Calculated properties

DFT (r2SCAN) predicts that Be$_4$Te$_3$Se in P$\bar{4}$m2 (at 300 K) has a phonon thermal conductivity along the a axis of 44 W/(m·K), a LTC along the b-axis of 44 W/(m·K) and a κ$_L$ along c of 30 W/(m·K). r²SCAN+rVV10 gives Cs$_2$Nb$_3$O$_5$Cl$_7$ in C2/c (at 300 K) a lattice thermal conductivity of 0.75 W/(m·K), an isotopically pure lattice thermal conductivity of 0.76 W/(m·K), a lattice thermal conductivity including grain-boundary scattering (100 nm grains) of 0.73 W/(m·K), a thermal diffusivity α (lattice only) of 0.49 mm²/s, a C$_V$/V of 1.53 MJ/(m³ K) and a heat-capacity-weighted relative anharmonic linewidth (% of phonon frequency) of 6.1. r²SCAN+U gives Bi$_2$MnSnO$_6$ (bismuth manganese tin oxide) in R3 (at 300 K) a phonon thermal conductivity along the a axis of 2.8 W/(m·K), a LTC along the b-axis of 2.8 W/(m·K) and a κ$_L$ along c of 3.0 W/(m·K). DFT (r2SCAN) gives KCr$_3$Se$_3$ (potassium chromium selenide) in P6$_3$/m (at 600 K) a lattice thermal conductivity of 1.0 W/(m·K), an isotopically pure lattice thermal conductivity of 1.0 W/(m·K), a lattice thermal conductivity including grain-boundary scattering (100 nm grains) of 0.89 W/(m·K), a thermal diffusivity α (lattice only) of 0.56 mm²/s, a C$_V$/V of 1.77 MJ/(m³ K) and a heat-capacity-weighted relative anharmonic linewidth (% of phonon frequency) of 4.6. DFT (r2SCAN) gives Na$_3$WO$_4$Cl in P4/nmm (at 300 K) a lattice thermal conductivity of 1.1 W/(m·K), an isotopically pure lattice thermal conductivity of 1.1 W/(m·K), a lattice thermal conductivity including grain-boundary scattering (100 nm grains) of 1.0 W/(m·K) and a C$_V$/V of 2.08 MJ/(m³ K). DFT (r2SCAN) predicts that Ca$_2$BiO$_2$(AsO$_4$) in Cmc2$_1$ (at 600 K) has a lattice thermal conductivity of 1.1 W/(m·K), an isotopically pure lattice thermal conductivity of 1.1 W/(m·K), a lattice thermal conductivity including grain-boundary scattering (100 nm grains) of 1.0 W/(m·K), a thermal diffusivity α (lattice only) of 0.44 mm²/s, a C$_V$/V of 2.62 MJ/(m³ K) and a heat-capacity-weighted relative anharmonic linewidth (% of phonon frequency) of 7.6. DFT (r2SCAN) gives BaPr$_2$Sc$_2$O$_7$ (barium praseodymium scandium oxide) in P4$_2$/mnm (at 600 K) a phonon thermal conductivity along the a axis of 2.3 W/(m·K), a LTC along the b-axis of 2.3 W/(m·K) and a κ$_L$ along c of 2.3 W/(m·K). DFT (r2SCAN) gives ZnSnF6 in R-3 (at 300 K) a lattice thermal conductivity of 5.2 W/(m·K), an isotopically pure lattice thermal conductivity of 5.2 W/(m·K), a lattice thermal conductivity including grain-boundary scattering (100 nm grains) of 4.2 W/(m·K), a thermal diffusivity α (lattice only) of 2.0 mm²/s, a C$_V$/V of 2.62 MJ/(m³ K) and a heat-capacity-weighted relative anharmonic linewidth (% of phonon frequency) of 3.2. r²SCAN+rVV10 predicts that Sr$_2$OI$_2$ in Ibam (at 300 K) has a lattice thermal conductivity of 0.97 W/(m·K), an isotopically pure lattice thermal conductivity of 0.97 W/(m·K), a lattice thermal conductivity including grain-boundary scattering (100 nm grains) of 0.87 W/(m·K), a thermal diffusivity α (lattice only) of 0.78 mm²/s, a C$_V$/V of 1.25 MJ/(m³ K) and a heat-capacity-weighted relative anharmonic linewidth (% of phonon frequency) of 4.2. DFT (r2SCAN) predicts that CaAlO(BO$_3$) in Ccc2 (at 300 K) has a lattice thermal conductivity of 3.7 W/(m·K), an isotopically pure lattice thermal conductivity of 3.8 W/(m·K), a lattice thermal conductivity including grain-boundary scattering (100 nm grains) of 2.8 W/(m·K), a thermal diffusivity α (lattice only) of 1.8 mm²/s, a C$_V$/V of 2.05 MJ/(m³ K) and a heat-capacity-weighted relative anharmonic linewidth (% of phonon frequency) of 2.1. DFT (r2SCAN) predicts that HfRuIrAl intermetallic in F$\bar{4}$3m (at 600 K) has a lattice thermal conductivity of 9.4 W/(m·K), an isotopically pure lattice thermal conductivity of 9.5 W/(m·K), a lattice thermal conductivity including grain-boundary scattering (100 nm grains) of 6.3 W/(m·K), a thermal diffusivity α (lattice only) of 3.5 mm²/s, a C$_V$/V of 2.66 MJ/(m³ K) and a heat-capacity-weighted relative anharmonic linewidth (% of phonon frequency) of 0.91. DFT (r2SCAN) gives melilite-type Sm$_2$Be$_2$GeO$_7$ (at 300 K) a lattice thermal conductivity of 7.0 W/(m·K), an isotopically pure lattice thermal conductivity of 7.1 W/(m·K), a lattice thermal conductivity including grain-boundary scattering (100 nm grains) of 3.7 W/(m·K), a thermal diffusivity α (lattice only) of 2.8 mm²/s, a C$_V$/V of 2.52 MJ/(m³ K) and a heat-capacity-weighted relative anharmonic linewidth (% of phonon frequency) of 1.8. DFT (r2SCAN) predicts that Rh$_3$VS$_4$ (rhodium vanadium sulfide) in P$\bar{4}$3m (at 300 K) (remark: metallic, and in good metals electrons carry most of the heat; the lattice part leaves out scattering by electrons, so may be too high) has a lattice thermal conductivity of 2.4 W/(m·K), an isotopically pure lattice thermal conductivity of 2.4 W/(m·K), a lattice thermal conductivity including grain-boundary scattering (100 nm grains) of 1.8 W/(m·K), a thermal diffusivity α (lattice only) of 1.4 mm²/s, a C$_V$/V of 1.78 MJ/(m³ K) and a heat-capacity-weighted relative anharmonic linewidth (% of phonon frequency) of 2.4. r²SCAN+rVV10 gives BiGa$_2$Se$_4$ (bismuth gallium selenide) in P4/nnc (at 300 K) a phonon thermal conductivity along the a axis of 2.2 W/(m·K), a LTC along the b-axis of 2.2 W/(m·K) and a κ$_L$ along c of 4.7 W/(m·K). DFT (r2SCAN) gives Cs$_2$SnAs$_2$O$_6$ in P$\bar{3}$m1 (at 600 K) a phonon thermal conductivity along the a axis of 1.8 W/(m·K), a LTC along the b-axis of 1.8 W/(m·K) and a κ$_L$ along c of 0.38 W/(m·K). DFT (r2SCAN) gives KSrVO$_4$ (potassium strontium vanadium oxide) in P2$_1$2$_1$2$_1$ (at 600 K) a LTC along the b-axis of 1.1 W/(m·K) and a κ$_L$ along c of 0.96 W/(m·K). r²SCAN+rVV10 predicts that CsAs$_4$O$_6$I in P6/mmm (at 600 K) has a lattice thermal conductivity of 2.7 W/(m·K), an isotopically pure lattice thermal conductivity of 2.7 W/(m·K), a lattice thermal conductivity including grain-boundary scattering (100 nm grains) of 2.4 W/(m·K), a thermal diffusivity α (lattice only) of 1.3 mm²/s, a C$_V$/V of 1.99 MJ/(m³ K) and a heat-capacity-weighted relative anharmonic linewidth (% of phonon frequency) of 4.4. DFT (r2SCAN) gives AuIrS$_2$ (gold iridium sulfide) in R$\bar{3}$m (at 300 K) a lattice thermal conductivity of 38 W/(m·K), an isotopically pure lattice thermal conductivity of 38 W/(m·K), a lattice thermal conductivity including grain-boundary scattering (100 nm grains) of 15 W/(m·K), a thermal diffusivity α (lattice only) of 20 mm²/s, a C$_V$/V of 1.88 MJ/(m³ K) and a heat-capacity-weighted relative anharmonic linewidth (% of phonon frequency) of 0.42. DFT (r2SCAN) gives Sr$_4$OF$_6$ in P4$_2$/nmc (at 300 K) a lattice thermal conductivity of 5.1 W/(m·K), an isotopically pure lattice thermal conductivity of 5.2 W/(m·K), a lattice thermal conductivity including grain-boundary scattering (100 nm grains) of 3.5 W/(m·K), a thermal diffusivity α (lattice only) of 2.4 mm²/s, a C$_V$/V of 2.13 MJ/(m³ K) and a heat-capacity-weighted relative anharmonic linewidth (% of phonon frequency) of 2.5. r²SCAN+rVV10 gives In$_3$AsS$_3$ in Cm (at 300 K) a lattice thermal conductivity of 2.5 W/(m·K), an isotopically pure lattice thermal conductivity of 2.5 W/(m·K), a lattice thermal conductivity including grain-boundary scattering (100 nm grains) of 1.7 W/(m·K), a thermal diffusivity α (lattice only) of 1.8 mm²/s, a C$_V$/V of 1.40 MJ/(m³ K) and a heat-capacity-weighted relative anharmonic linewidth (% of phonon frequency) of 2.6. DFT (r2SCAN) gives Al4GeO8 in C2/m (at 600 K) a phonon thermal conductivity along the a axis of 7.5 W/(m·K), a LTC along the b-axis of 19 W/(m·K) and a κ$_L$ along c of 9.0 W/(m·K). DFT (r2SCAN) gives YAcO2Se in P4mm, tetragonal (at 600 K) a phonon thermal conductivity along the a axis of 7.7 W/(m·K), a LTC along the b-axis of 7.7 W/(m·K) and a κ$_L$ along c of 3.6 W/(m·K). r²SCAN+rVV10 gives Ba$_2$ZnP$_2$ (barium zinc phosphide) in Ibam (at 300 K) a lattice thermal conductivity of 2.2 W/(m·K), an isotopically pure lattice thermal conductivity of 2.2 W/(m·K), a lattice thermal conductivity including grain-boundary scattering (100 nm grains) of 1.5 W/(m·K), a thermal diffusivity α (lattice only) of 1.6 mm²/s, a C$_V$/V of 1.40 MJ/(m³ K) and a heat-capacity-weighted relative anharmonic linewidth (% of phonon frequency) of 2.6. DFT (r2SCAN) gives Sr$_2$GdBiO$_6$ (strontium gadolinium bismuth oxide) in P2$_1$/c (at 600 K) a phonon thermal conductivity along the a axis of 1.8 W/(m·K), a LTC along the b-axis of 1.7 W/(m·K) and a κ$_L$ along c of 1.7 W/(m·K).